First-principles data

PbCrF5 [C2/c] / r2SCAN+U / electron effective mass 2.30 m_e